Computed values

We ran HSE on LiAlO₂ (#194) and found that its unit cell volume is 77.34 Å³ and its number of formula units Z is 2.

When LaPdCuZn (#160) is calculated with GGA-PBEsol, the cell volume (hexagonal axes) is 232.7 Å³ and the number of atoms in the cell is 12.

When SmFeAl (#38) is calculated with GGA-PBE, the unit cell volume (24 atoms) is 452.6 Å³ and the volume per atom is 18.86 Å³.

We ran SevenNet-0 (machine-learned potential) on BaPd₂SbBi (#25) and found that its cell volume is 262.4 Å³ and its number of atoms in the cell is 10.

When Hg₂TaBr₆ (#2) is calculated with r2SCAN+rVV10, the unit cell volume is 538.7 Å³ and the number of formula units Z is 2.

We ran r²SCAN on Sc2IrO5 (Cc) and found that its unit-cell volume (Z = 12) is 1103 Å³.

When Mg2CdF6 (P-31m) is calculated with r²SCAN, the cell volume (9 atoms) is 109.7 Å³ and the volume per atom is 12.19 Å³.

We ran r²SCAN on AgMnO₄ (#14) and found that its unit cell volume is 323.0 Å³ and its number of formula units Z is 4.